ordered Zn$_{0.25}$Hg$_{0.75}$S$_{0.5}$Te$_{0.5}$ in R3m, No. 160 was studied in Stillinger-Weber (force field), where its lowest zone-centre optic mode frequency (negative when imaginary) equals 32.26 cm-1.
Within r2SCAN+rVV10, K$_2$Pu$_2$HfSe$_6$ in C2/m, No. 12 is found to have an E_above_hull of 20 meV atom⁻¹, a cohesive energy of the solid of 4.66 eV per atom and a ρ$_{calc}$ of 6.01 g/cm^3.
Within r²SCAN, Hf$_6$P$_2$S in C2/m, No. 12 is found to have a ρλ figure of merit along the worst transport axis of 23.6 ×10⁻¹⁶ Ω m².
Within HSE, W substituting for Nb ($\mathrm{W_{Nb}}$) in columbite MgNb$_2$O$_6$ (remark: further charges may be stable) is found to have a ZPL position for hole capture by a center of charge 0 of 3.86 eV, a Franck–Condon relaxation energy on hole trapping by the 0 charge state of 1.11 eV, a ⟨ħω⟩ (h⁺ capture, initial q = 0) of 86 meV, a lower limit on the Huang–Rhys factor for hole capture by a center of charge 0 of 12.9, a classical nonradiative hole-trapping barrier (defect charge 0 before capture) of 1.70 eV and a photoluminescence peak energy for radiative recombination of a valence-band hole with the defect in charge state 0 of 2.75 eV.
Within r²SCAN, YTiZn$_2$ in P4/mmm, No. 123 is found to have a color coordinate L* of 76, an a* value of 0.00, a CIE b* of 6 and a chroma C* of 6.
CoNi$_2$ in I4$_1$/amd, No. 141 was studied in r²SCAN, where its ΔE$_f$ equals 0.0 eV per atom.
Within r2SCAN shifted to the HSE06 gap, KSrScSi$_2$O$_7$ in P2$_1$/c, No. 14 is found to have a refractive index at 589 nm for light polarized nearly perpendicular to the ab plane of 1.70, a RI at 589 nm (along b) of 1.72 and a refractive index at 589 nm in a direction 5° from the a axis of 1.74.
Within rev-vdW-DF2, ordered NbAs$_{0.375}$P$_{0.625}$ in Cmm2, No. 35 is found to have a near-Fermi-level density of states (DOS, window half-width ≈ 0.4 eV) of 0.302 states/eV per atom.
Within HSE, S on N's site next to a vacancy of B in BN in F-43m (remark: S_N–v_B(0) has rearranged away from the named sites) is found to have an association energy (energy cost of separating the pair) for neutral pair from neutral constituents of 7.47 eV.
Within r2SCAN with HSE06 band edges, S on Zn's site in Zn3BeS4 in I-42m (site 4d at 0 0.5 0.25, in the growth that favours it most) is found to have a defect formation enthalpy with the Fermi energy at midgap of 2.49 eV.
Rb$_2$NaGdF$_6$ in Fm$\bar{3}$m, No. 225 was studied in r²SCAN, where its pressure derivative of the band gap equals 2.0 meV/GPa, its calculated band gap volume deformation potential equals -0.08 eV, its calculated direct band gap deformation potential ∂E$_g$,dir/∂ln V equals -2.34 eV, its d ln μ/d ln V of the magnetic moment μ equals 0.01 and its inverse volume compressibility equals 39.9 GPa.
Within r²SCAN, Ag$_7$In$_2$Sn$_2$ in C2/m, No. 12 is found to have a ΔE$_f$ of 0.1 eV per atom.